Simulation summary

cubic Cs₂RbFeF₆ [Fm3̄m, no. 225], Mn substituting for Fe, site fraction 1/4; r2SCAN meta-GGA; total magnetization of the cell: 19 Bohr magnetons; highest spin magnetic moment among all atomic sites: 4.266 Bohr magnetons
monoclinic Sc₃AlO₆ [C2/m, no. 12], Ti substituting for Sc (5-fold site), site fraction 1/12; optPBE-vdW; total magnetization of the cell: 1 Bohr magnetons; highest spin magnetic moment among all atomic sites: 0.836 Bohr magnetons